## AgCa2InS4 [Cm, monoclinic]
r2SCAN meta-GGA results
density ρ: 3.340 g/cm^3
mean nearest-neighbour distance: 2.607 Å
lattice parameter a: 13.93 Å
lattice constant b: 4.619 Å
lattice parameter c: 8.248 Å
lattice parameter β (conventional cell): 126.1 °

## GaHfIr2 [P4/mmm, tetragonal]
r2SCAN meta-GGA results
V/N: 15.6 Å³/atom

## Cu2Ge2Tm [I4/mmm, tetragonal]
r2SCAN meta-GGA results
Ge 4p orbital occupancy per atom: 3.3
occupied Ge 4p band centre relative to EF: -3.79 eV

## GeLaPRu2 [I4mm, tetragonal]
SCAN results
V/N: 17.7 Å³/atom

## LaTi2Ge4 [I4/mmm]
DFT-LDA results
V/N: 17.7 Å³/atom

## α-quartz silicon(IV) oxide, pair made of Li in an interstitial position and a Ga dopant on a Si site (Li_{i}–Ga_{Si})
HSE06 hybrid DFT results
remark: Ga_Si–Li_i(-2) can rearrange into a lower defect; the host may rearrange around Ga_Si–Li_i(-2); some electrons of Ga_Si–Li_i(-2) may be the host's own; Ga_Si–Li_i can rearrange into a lower defect; shallow levels aren't counted
lower limit of the stable charge-state range: -2 e

## CuRu4Zr5 [P4/mmm, tetragonal]
r2SCAN meta-GGA results
imaginary part of the interband dielectric function at 3 eV: 17
imaginary part of the interband dielectric function at 5 eV: 14

## AlGaSi2Tc2 [C2, monoclinic]
HSEsol results
magnetic moment per atom: 0.00 μB per atom

## Al3NiPtRu [P4mm, tetragonal]
r2SCAN meta-GGA results
V/N: 13.1 Å³/atom

## Ge2Mg2Ni [C2/m, monoclinic]
r2SCAN meta-GGA results
Drude plasma energy ħΩ_p: 4.72 eV
root-mean-square Fermi velocity: 6.93 ×10⁵ m/s
ρλ: 16.3 ×10⁻¹⁶ Ω m²
lowest plasma frequency ωp: 3.59 eV
highest plasma frequency ωp in any direction: 5.68 eV
ρ × λ (best axis): 11.9 ×10⁻¹⁶ Ω m²

## AlGaS3, neutral Ga antisite on the Al site (Ga_{Al}) in a sheet, 20-atom cell
HSE12s results
E_vac − E_VBM: 7.49 eV

## ZnSe2O5 [C2/c], (110) surface, ending in Se over O, from the bulk band edges
r2SCAN meta-GGA results
E_vac − E_VBM: 6.42 eV

## Pd3Au2Al4 [C2/m]
r2SCAN meta-GGA results
E_form: -0.63 eV atom⁻¹

## Li2TaNbO4 [P-6m2]
r2SCAN meta-GGA results
E_coh (SOC): 6.14 eV atom⁻¹

## Mn4CrTe8 [C2/m]
r2SCAN+rVV10 results
44 component of the elastic stiffness tensor in Voigt notation: 27.9 GPa
55 component of the elastic stiffness tensor in Voigt notation: 24.8 GPa
66 component of the elastic stiffness tensor in Voigt notation: 26.2 GPa
15 component of the elastic stiffness tensor in Voigt notation: -4.6 GPa
25 component of the elastic stiffness tensor in Voigt notation: -4.6 GPa
35 component of the elastic stiffness tensor in Voigt notation: 0.8 GPa

## Cl2CsF2Rb [I4mm, tetragonal]
r2SCAN meta-GGA results
in-plane (ab) electron effective mass: 6.0 m0
c-axis electron effective mass: 1.7 m0

## MnRh2Sr2 [Immm, orthorhombic]
r2SCAN + spin-orbit coupling results
magnetic anisotropy constant K: 0.94 MJ/m³
magnetic anisotropy ΔE: 0.68 meV per magnetic atom

## Ni2S4Zn [Fd-3m, cubic]
r2SCAN meta-GGA results
magnetic moment per atom: 0.29 μB per atom

## GaPSZn [R3m, rhombohedral]
r2SCAN meta-GGA results
static k value: 10.1

## CsH (caesium hydride) [P6_3/mmc, hexagonal]
DFT (PBEsol) results
calculated band gap Eg: 1.88 eV
expt.: CsH (Fm-3m): band gap 4.4 eV (at zero pressure)

## BaO3Sr2 [Immm, orthorhombic], La dopant on a Sr site (La_{Sr}), in the growth that favours it most
r2SCAN with HSE06 band edges results
formation energy at the VBM for charge state +1: -3.41 eV
formation energy at the VBM for charge state 0: 0.50 eV

## Al2Co3Sc [P-3m1, trigonal]
r2SCAN meta-GGA results
magnetic moment per atom: 0.00 μB per atom

## Cd3MgTe4 [Amm2, orthorhombic], Li dopant on a Cd site (Li_{Cd}), site 4e at 0.5 0.25 0.25, in the growth that favours it most
r2SCAN+rVV10 with HSE06 band edges results
defect formation energy E^f for a mid-gap Fermi level: 0.22 eV

## Mn2NbO12V3 [C2/m, monoclinic]
r2SCAN+U results
E_above_hull: 18 meV atom⁻¹
density ρ: 4.34 g/cm^3